{"compound": "glassy Mg70Zn27Ag3", "method": "r2SCAN meta-GGA", "remark": "a learned potential made the glass; this method failed its lab check", "total thermal conductivity (600 K) [W/(m K)]": 31.4}
{"compound": "glassy W57Cu43", "method": "r2SCAN meta-GGA", "remark": "a learned potential made the glass; the alloy has partly unmixed; some cells are partly ordered; this method failed its lab check", "total thermal conductivity (100 K) [W/(m K)]": 2.10, "total thermal conductivity (150 K) [W/(m K)]": 2.97, "total thermal conductivity (200 K) [W/(m K)]": 3.81, "total thermal conductivity (250 K) [W/(m K)]": 4.64, "total thermal conductivity (400 K) [W/(m K)]": 7.13, "total thermal conductivity (500 K) [W/(m K)]": 8.82}
{"compound": "glassy Ni44Au31P25", "method": "r2SCAN meta-GGA", "remark": "a learned potential made the glass; the alloy has partly unmixed; this method failed its lab check", "total thermal conductivity (100 K) [W/(m K)]": 1.90, "total thermal conductivity (150 K) [W/(m K)]": 2.74, "total thermal conductivity (200 K) [W/(m K)]": 3.55, "total thermal conductivity (250 K) [W/(m K)]": 4.34, "total thermal conductivity (400 K) [W/(m K)]": 6.69, "total thermal conductivity (500 K) [W/(m K)]": 8.27}